First-principles data

Formula	Symmetry	Case	Theory	Result
rhombohedral Mg-Rh-Al compound Mg2RhAl3	R-3m, #166	pressurized to 20 GPa	GGA-PBEsol	DOS near E_F (about ±0.2 eV) 0.295 states/eV per atom
orthorhombic Ta-Nb-Mo compound TaNb3Mo4	Pmmm, #47	-	DFT-LDA	DOS near E_F (about ±0.2 eV) 0.610 states/eV per atom
C54-TiSi2	-	[100], [001] shear strain component = +0.75%	r²SCAN	DOS near E_F (about ±0.2 eV) 0.344 states/eV per atom; elastic strain energy 0.312 meV atom⁻¹; σ_shear 0.916 GPa
cubic perovskite CaVO3	-	-	GGA-PBEsol	DOS near E_F (about ±0.2 eV) 0.307 states/eV per atom; spin polarization P close to the Fermi level 9.85 %
monoclinic tantalum niobium bismuth nitride TaNb3BiN3	Cm, #8	-	r²SCAN	DOS near E_F (about ±0.2 eV) 0.321 states/eV per atom
cubic Mg-Pt-Pd-Al compound MgPtPdAl	F-43m, #216	-	r2SCAN+SOC	DOS near E_F (about ±0.2 eV) 0.368 states/eV per atom; mean Fermi velocity ⟨v_F⟩ 8.718 10⁵ m/s
PbSi4C4Sn	P3m1	on the lattice of GeSi4C4Sn	HSE	DOS near E_F (about ±0.2 eV) 0.261 states/eV per atom
hexagonal Nb4GePN2	P-6m2, #187	-	GGA-PBEsol	DOS near E_F (about ±0.2 eV) 0.477 states/eV per atom; G_VRH 100.7 GPa; VRH Young's modulus 262.9 GPa; C11 313.6 GPa; C12 158.4 GPa; C13 187.0 GPa